Bi1 Gd1 O18 Ta1 V5 (P1) was studied in r2SCAN, where its unit cell volume (Z = 1) equals 409.2 Å³.
Al4 As2 In1 Sb3 (I-4m2) was studied in PET-OMAD-S (machine-learned potential), where its unit cell volume equals 552.5 Å³ and its number of atoms in the cell equals 20.